Calculated properties

1. Lu₆Ni₂Sn(110) (Immm, #71), no spin: DFT (r2SCAN) work function 3.8 eV
2. GeSi₆₄(111) (P4̄3m, #215), outermost layer 16 Si, subsurface 15 Si: DFT (r2SCAN) work function 4.8 eV
3. FeTa(110) (Pm3̄m, #221), 8.6 Å film: hybrid DFT (HSE06) (remark: doubtful) work function 4.5 eV
4. Ga₆NZr₁₀(101̄0) (P3̄1m, #162), outermost layer 2 Ga, subsurface 2 Zr: DFT (r2SCAN) work function 4.6 eV
5. GaSeZr(100) (P4/nmm, #129), 9.1 Å film: v2-sregTM work function 4.3 eV
6. Sc4ZrO (C2/c), (301) surface, ending in Sc4ZrO over Sc4ZrO: DFT (r2SCAN) work function 3.1 eV
7. N₂NbZr(101̄2) (P6₃/mmc, #194): DFT (r2SCAN) work function 3.5 eV
8. half-Heusler AuMgSn(100): DFT (r2SCAN) work function 4.3 eV
9. LaNiIn4 (Cmcm), (112) surface, ending in In over Ni: DFT (r2SCAN) work function 4.0 eV
10. Ge₃Sc(010) (Cmcm, #63), outermost layer 2 Ge, subsurface Sc: DFT (r2SCAN) work function 5.0 eV
11. MgHf2Zr (P4mm), (110) surface, 4.4 Å film: rev-vdW-DF2 work function 3.8 eV
12. PdPt₆Sc(111) (P4/mmm, #123): DFT (r2SCAN) work function 4.8 eV
13. CrGa₃Ru₄(100) (I4/mmm, #139): DFT (PBEsol) work function 4.9 eV
14. CrB2 (P63/mmc), (10-10) surface, no spin: DFT (r2SCAN) work function 4.2 eV [experimental value: CrB2 (P6/mmm): work function = 3.2 eV (298 K)]
15. Pt6Si5 (P21/m), (102) surface: DFT (r2SCAN) work function 5.0 eV
16. C₂CeNi(111) (Amm2, #38), outermost layer Ni, subsurface Ce: DFT (r2SCAN) work function 2.6 eV